inverse spinel nickel gallate in Imma; r2SCAN+U (on a learned potential's structures, which DFT didn't relax again where its forces were small, with any size correction from that potential's own relaxations); migration barrier for O by vacancies along the easiest path 1.24 eV